Simulation summary

orthorhombic aluminium niobate (space group Cmmm) by SCAN+rVV10 -> hole effective mass (harmonic mean over directions) 1.617 m_e
orthorhombic C2 N2 O1 (space group Pbca) by DFT-LDA -> hole effective mass (harmonic mean over directions) 2.442 m_e